Simulation summary

## Cd2NpO6Pb (R3, #146)
DFT (r2SCAN) results
hole effective mass mh* in the (001) plane: 7.2 m_0
m*h,∥c: 3.7 m_0

## As2CdF12O4S2 (Fdd2, #43)
DFT (r2SCAN) results
effective hole mass parallel to a: 6.3 m_0
b-axis hole effective mass: 12 m_0
m*h,∥c: 20 m_0

## As2Ba (P2_1/c, #14)
r2SCAN+rVV10 results
b-axis hole effective mass: 0.79 m_0
effective mass of holes at 4° to the c-axis: 0.84 m_0
hole effective mass mh* at 4° from the (100) normal: 1.6 m_0

## CeNa6O5 (I4mm, #107)
DFT (r2SCAN) results
hole effective mass mh* in the (001) plane: 2.4 m_0
m*h,∥c: 34 m_0

## Cd2MnO6Pu (R-3, #148)
r2SCAN+U results
hole effective mass mh* in the (001) plane: 1.2 m_0
m*h,∥c: 1.9 m_0

## Ac2Cs3NpSe6 (C2/m, #12)
r2SCAN+rVV10 results
b-axis hole effective mass: 5.0 m_0
hole effective mass mh* at 6° from the (100) normal: 15 m_0
effective mass of holes at 6° to the c-axis: 26 m_0

## InLi4S8Y3 (R-3m, #166)
DFT (r2SCAN) results
hole effective mass mh* in the (001) plane: 2.3 m_0
m*h,∥c: 0.48 m_0

## K3NaO6Pu2 (C2/c, #15)
DFT (r2SCAN) results
effective hole mass parallel to a: 2.0 m_0
b-axis hole effective mass: 5.3 m_0

## K2Cu2US4 (C2/m)
DFT (r2SCAN) results
b-axis hole effective mass: 0.63 m_0

## Ba5Sb3F (I4/mcm)
r2SCAN+rVV10 results
hole effective mass mh* in the (001) plane: 0.47 m_0
m*h,∥c: 2.5 m_0

## F6InNiTl (P312, #149)
r2SCAN+U results
hole effective mass mh* in the (001) plane: 2.1 m_0
m*h,∥c: 1.3 m_0

## CoO12S3Ti (Cc, #9)
r2SCAN+U results
mh* at 2° from [10−1]: 40 m_0
b-axis hole effective mass: 41 m_0
mh at 20° to the (001) plane normal: 49 m_0